Crystal  Space group  System  Theory  Remark  Result
CaCo2As2  P4/nmm, No. 129  -  r²SCAN  -  ⟨V_Bader⟩(Ca) 12.8 Å³; ⟨V_Bader⟩(Co) 13.6 Å³; ⟨V_Bader⟩(As) 20.3 Å³
HoMoO4F  P21/c, No. 14  -  r²SCAN  -  square root of the a-axis mean-square displacement of O at 298 K 0.105 angstrom; rms displacement of O along the b axis at 298 K 0.102 angstrom; square root of the c-axis mean-square displacement (MSD) of O at 298 K 0.102 angstrom; square root of the a-axis mean-square displacement of F at 298 K 0.107 angstrom; rms displacement of F along the b axis at 298 K 0.098 angstrom; square root of the c-axis mean-square displacement (MSD) of F at 298 K 0.093 angstrom
Sr3Pt5In6  Pmmn  -  r²SCAN  -  electronic density of states at the Fermi level N(E_F) 0.50 per eV per atom
Ca2CuO3  Immm  -  r²SCAN  -  ΔH_f -2.42 eV per atom
TaTe4I  P-1, No. 2  Te vacancy, chemical potentials from equilibrium with the compound's decomposition products, position 2i, (x, y, z) = (0.12, 0.33, 0.67)  r2SCAN+rVV10 with HSE06 band edges  further charges may be stable  defect formation enthalpy with the Fermi energy at midgap 0.74 eV
RbCuHfSe2S  Cmcm, No. 63  at 300 kelvin  r²SCAN  -  intragrain lattice thermal conductivity along a for a grain size of 100 nm 2.4 W/m·K; grain-interior phonon thermal conductivity parallel to b at 100 nm grain size 0.45 W/m·K; lattice thermal conductivity along the c axis within a single 100 nm grain 2.3 W/m·K
Ta3B2  P4/mbm, No. 127  -  r2SCAN+rVV10  -  ratio of the second-largest to the largest principal plasma energy 0.78; solar-weighted absorptance of a planar surface 44 %; visible light transmission (VLT) at 10 nm film thickness 21 %; plasmonic quality factor −ε_1/ε_2 at 1550 nm 0.23; reflectance (1550 nm) 67 %; difference in reflectivity between polarization directions at a wavelength of 1550 nm 17 points
Mg3Mo2Al18(1 1 1) surface  Fd-3m, No. 227  top layer 3 Al, then 3 Al and Mg  r²SCAN  -  work function Φ 4.44 eV
Cs2TlCrBr6  Fm-3m, No. 225  -  r2SCAN+U+rVV10  -  mean energy of the filled chromium 3d states measured from the valence band edge -2.20 eV; per-atom electron population of the occupied Br(4p) states 5.5; mean energy of the filled bromine 4p states measured from the valence band edge -1.70 eV
ZrNiCuAl  P-3m1, No. 164  -  r²SCAN  -  bulk resistivity at room temperature 29.2 μΩ-cm
MgCu2SnTe4  P-42m  -  v2-sregTM  -  computed bandgap 0.00 eV
Y5Te5S2  C2/m  -  r2SCAN+rVV10  -  yttrium 4d density of states at the Fermi energy per eV per yttrium atom 0.32; tellurium 5s density of states at the Fermi energy per eV per tellurium atom 0.002; tellurium 5p density of states at the Fermi energy per eV per tellurium atom 0.033; sulfur 3p density of states at the Fermi energy per eV per sulfur atom 0.017
Ba2AgUO6  C2/m, No. 12  -  r2SCAN shifted to the HSE06 gap  -  computed optical absorption onset relative to E_g 0.12 eV; direct absorption edge (α = 10 μm⁻¹) 1.89 eV; photovoltaic efficiency limit of a 0.5 μm film from direct optical transitions 21.9 %
CuSn2  Fm-3m  -  the bands' velocities (r2SCAN, with PBEsol's spin-orbit correction)  -  plasma frequency ω_p (r²SCAN, with any spin-orbit correction) 8.59 eV
Sr5SiO4Br6  C2/c, No. 15  -  r²SCAN  -  ⟨V_Bader⟩(Sr) 18.7 Å³; ⟨V_Bader⟩(Si) 2.9 Å³; ⟨V_Bader⟩(O) 17.1 Å³; ⟨V_Bader⟩(Br) 36.7 Å³
CaAl2O4  P21/c, No. 14  Al on the Ca site, 4e Wyckoff site, (x, y, z) = (0.0, 0.21, 0.13)  HSE  further charges may be stable  charge-state transition level (−/+) referenced to the VBM 5.37 eV; charge-state transition level (−/+) under the CBM 0.89 eV